First-principles data

Calculations on Cu3Au-type VIr3 (110)/rhombohedral SrCN2 (01-12) with r2SCAN+rVV10 yield a shortest distance across the interface of 2.02 Å and an interfacial dipole shift of 2.05 eV.
With DFT-r2SCAN, we obtain for Sc3Rh2Si3 (Cmcm) a C11 of 234 GPa, a C12 of 101 GPa, a C13 of 87.6 GPa, a C22 of 218 GPa, a C23 of 86.8 GPa and a C33 of 240 GPa.